Simulation summary

Task: estimate the r2SCAN+rVV10 result for 1L-PtSe₂ supported on Pt (110).
Answer: rigid work of separation 1.77 J m-2, out-of-plane spacing between the 2D layer and the electrode 2.17 Å, work function Φ of the contact 5.39 eV and change in E_vac after adding the 2D layer -0.294 eV

Task: estimate the r²SCAN result for the vanadium tungsten silicide VW₂Si₆ (C222).
Answer: rigidity modulus 174 GPa, elastic modulus 413 GPa, Poisson's ratio (μ) 0.19, ρ_calc 8.28 g/cm³, bulk modulus (K) 220 GPa and Ranganathan–Ostoja-Starzewski anisotropy index 0.02

Task: estimate the r2SCAN with HSE06's shift result for amorphous Sb₀.₂₈Se₀.₂₅Ge₀.₂₄Te₀.₂₃ (remark: a learned potential made the glass; this method failed a lab check: Tauc gap, between like materials).
Answer: calculated Eg (Tauc) 0.577 eV

Q: What does r²SCAN give for the InMo₆Ta₆Mg₄GeC₉ (001) surface (Cm)?
A: The H adsorption energy (r2SCAN) is -0.27 eV, the ΔE_OH* (r2SCAN) is -1.92 eV and the r2SCAN adsorption energy of H relative to that of OH is 1.65 eV.

Task: estimate the r²SCAN result for NbCdO₃F (P2₁/m).
Answer: V/N 13.8 Å³/atom

Q: What does r2SCAN+rVV10 shifted to the HSE06 gap give for C₁₀H₆F₄O₄ (P2₁/c)?
A: The refractive index n (λ → ∞) is 1.69, the clamped-ion dielectric permittivity ε(∞) is 2.86, the n at 589 nm is 1.74, the Δn (long-wavelength limit) is 0.136, the birefringence Δn at 589 nm is 0.151 and the constringence is 20.

Q: What does r²SCAN give for the lanthanum cobalt aluminum germanide La₂CoAl₄Ge₂ (I4/mmm)?
A: The rigidity modulus is 59.0 GPa, the elastic modulus is 143 GPa, the Poisson's ratio (μ) is 0.21, the ρ_calc is 5.41 g/cm³, the bulk modulus (K) is 83.1 GPa and the Ranganathan–Ostoja-Starzewski anisotropy index is 0.11.

Q: What does r2SCAN+rVV10 give for Gd₂TeS₂ (P3̄m1)?
A: The TN is 6.4 K, the molecular-field ordering temperature is 10 K, the ΘCW is -15 K, the bandwidth of spin-wave excitations is 1.1 meV, the maximum magnon velocity v_max is 0.54 km/s and the lowest magnon velocity is 0.33 km/s.

Task: estimate the HISS result for the Nb-W-Co compound Nb₇WCo₁₆ (P4̄3m) (remark: doubtful: it includes the strain energy of another functional's geometry).
Answer: mixing enthalpy with respect to Fd3̄m NbCo₂ and Fd3̄m WCo₂ 86.65 meV/atom

Q: What does r²SCAN give for the Sc-Ir-Zn compound Sc₆Ir₅Zn (Immm)?
A: The reflectance at a wavelength of 450 nm is 32 %, the reflectance at a wavelength of 550 nm is 47 %, the reflectance at a wavelength of 633 nm is 61 % and the reflectance at a wavelength of 650 nm is 64 %.

Task: estimate the HSE result for AgVO3 (R3c).
Answer: calculated minimum direct band gap 2.92 eV

Q: What does r2SCANh give for the scandium aluminum nitride ScAlN₂ (P4̄m2) (P = 4 GPa)?
A: The V/N is 12.1 Å³/atom.

Q: What does r²SCAN give for Gd6MnPo2 (P-62m)?
A: The magnetization M is 4.98 μ_B/atom.

Task: estimate the HSE06 + SOC result for electrons in Ag2ZnSiO4 (I-4).
Answer: thermoelectric power (TEP) at 300 K with doping of 1e+18 per cubic centimetre -362 μV/K, thermoelectric power (TEP) at 300 K with doping of 1e+19 per cubic centimetre -176 μV/K and thermoelectric power (TEP) at 300 K with doping of 1e+20 per cubic centimetre -51 μV/K

Q: What does MACE-MPA-0 (machine-learned potential) give for C6H28N6S6Pb2 (P-1)?
A: The min. optical phonon freq. at Γ (imag. as negative) is 26.45 1/cm.

Task: estimate the r2SCAN+rVV10 result for a HfO₂ (001) [Pbca]/tetragonal HgI₂ (001) junction.
Answer: ideal work of separation 0.32 J m-2, shortest film–substrate distance 2.88 Å and interface dipole potential step ΔV 0.94 eV

Q: What does r2SCAN with HSE06 band edges give for Se_Te in platinum tin telluride PtSnTe (Pca2₁) (growth conditions giving the lowest defect formation energy)?
A: The defect formation energy ΔHD,q (q = 0, EF = EV) is 0.17 eV.

Q: What does GGA-PBEsol give for the mercury molybdenum oxide Hg₂Mo₂O₇ (P1̄)?
A: The bulk elastic modulus is 23 GPa.

Task: estimate the r2SCAN+rVV10 and r2SCAN result for the silver aluminum selenide AgAl₅Se₈ (P4̄2m) (remark: signs depend on the cell's orientation).
Answer: piezo constant e14 -0.09 C m⁻² and piezo constant e36 -0.18 C m⁻²

Q: What does r²SCAN give for ZrRhCuIn (F-43m)?
A: The bulk elastic modulus is 154 GPa.

Q: What does r2SCAN+DMFT at 600 K with a fixed double counting give for the W-Ru-Zn compound WRu₂Zn (Fm3̄m)?
A: The magnetic-ion contribution to the states at the poorer edge of the DMFT gap (0 if there is no gap or a wide band sets it) is 0.00 %.

Task: estimate the r²SCAN result for the Ba-Ca-Ag compound Ba₁₂CaAg₆ (Im3̄).
Answer: ΔE_hull 15 meV/atom, cohesive energy Ec 2.46 eV atom⁻¹ and ρ_calc 4.33 g/cm³

Q: What does r2SCAN+rVV10 shifted to the HSE06 gap give for the potassium thallium mercury selenide KTlHgSe₂ (Pccm)?
A: The calculated absorption onset relative to the band gap is 0.44 eV, the energy at which direct absorption first reaches 10 per micrometre is 3.78 eV, the direct optical absorption coefficient α at λ = 589 nm is 0.00 per μm and the maximum theoretical PV efficiency for a 0.5-micrometer-thick absorber (direct absorption only) is 11.1 %.

Q: What does r2SCAN+U+rVV10 give for the manganese chromium oxide Mn₃CrO₈ (R3̄m)?
A: The spin splitting between the valence band edges is 0.52 eV and the CBM offset between the two spin channels is 1.51 eV.